AlCu₁₄Zn (Amm2, orthorhombic) by r²SCAN -> bulk resistivity times mean free path along the axis where the product is largest 9.04 ×10⁻¹⁶ Ω m²
La₄N₅Ti (I4, tetragonal) by r²SCAN -> bulk resistivity times mean free path along the axis where the product is largest 39.1 ×10⁻¹⁶ Ω m²
Ag₆Ca₅Y (Cmmm, orthorhombic) by r²SCAN -> bulk resistivity times mean free path along the axis where the product is largest 14.2 ×10⁻¹⁶ Ω m²
Al₆AuRu₅ (Immm, orthorhombic) by r²SCAN -> bulk resistivity times mean free path along the axis where the product is largest 22.7 ×10⁻¹⁶ Ω m²
CaIn₂Sb (P4/mmm, tetragonal) by r²SCAN+rVV10 -> bulk resistivity times mean free path along the axis where the product is largest 14.7 ×10⁻¹⁶ Ω m²
BiLiYb (P6₃mc, hexagonal) by r²SCAN+rVV10 -> bulk resistivity times mean free path along the axis where the product is largest 192 ×10⁻¹⁶ Ω m²